Calculated properties

formula & symmetry & method & theoretical energy gap, corrected for any spin-orbit coupling, minus the depth of the self-trapped hole (STH) state measured from the VBM [eV] \\
\hline
Rb₆Al₃H₄F₁₁ & P4/mmm & derived from HSE06, and from the study of self-trapping (r2SCAN, with the carrier's self-interaction removed), with any spin-orbit correction & 1.53 \\